[DFT (PBEsol)] LiLuF₄ (P2/c): conventional cell volume = 135.7 Å³, number of atoms in the cell = 12
[r2SCAN meta-GGA] Sr₂Au₄Ge₃As (P4̄m2): unit cell volume (Z = 1) = 217.2 Å³
[MS-PBEl] B2 PtAl (Pm-3m): cell volume V = 28.72 Å³, number of formula units Z = 1, volume per atom = 14.36 Å³
[r²SCAN+rVV10] InNbF8 (P21/c): cell volume V = 627.2 Å³, number of atoms in the cell = 40
[DFT (PBEsol)] Ni₂Au₄Cu₃Sn₃ (P3m1): volume of the conventional unit cell (Z = 1) = 195.7 Å³
[r2SCAN meta-GGA] rock-salt ZrN (Fm-3m): conventional cell volume (8 atoms) = 96.15 Å³, volume per atom = 12.02 Å³
[DFT (PBE)] Ta₃V₃GaGe (R3): cell volume (hexagonal axes) = 375.7 Å³, number of atoms in the cell = 24
[DFT (PBEsol)] In4AlGa3N2As6 (Cm): conventional cell volume (32 atoms) = 695.0 Å³